Calculated properties

FeSr2O3Br [No. 129] by r²SCAN+U+rVV10 and HSE06 => ωLO,max 693 cm⁻¹
CaIn2O4 [Pnma], electrons by HSE06 + SOC => S at carrier concentration 1e+18 cm⁻³ and T = 900 K -476 μV K⁻¹, S at carrier concentration 1e+19 cm⁻³ and T = 900 K -281 μV K⁻¹, S at carrier concentration 1e+20 cm⁻³ and T = 900 K -113 μV K⁻¹